Formula; Symmetry; Case; Method; Result
rhombohedral Na3Ag3As2; R-3m, #166; +2.4% strain applied along the [1-100] axis; GGA-PBEsol; "strain energy 1.283 meV atom⁻¹; longitudinal stress in uniaxial tension (+) or compression (−) 0.799 GPa"
tetragonal VRuRhGe; I-4m2, #119; -; r²SCAN; net spin moment 0.13 Bohr magnetons per atom
orthorhombic HfTi4Al; Cmmm, #65; -; r²SCAN; "V_zz(Hf) 1.09 ×10²¹ V/m²; Hf-site field-gradient asymmetry parameter 0.55; Hf quadrupolar coupling constant C_Q (absolute value) 89.2 MHz; maximum hafnium nuclear quadrupole resonance (NQR) frequency 18.5 MHz; V_zz(Al) 1.23 ×10²¹ V/m²; Al-site field-gradient asymmetry parameter 0.08"
triclinic C18H14ClNO4; P-1, #2; -; r2SCAN+rVV10; "mean Bader charge on carbon atoms 0.26 e; mean Bader charge on hydrogen atoms 0.12 e; mean Bader charge on oxygen atoms -1.18 e; mean Bader charge on nitrogen atoms -1.29 e; mean Bader charge on chlorine atoms -0.30 e"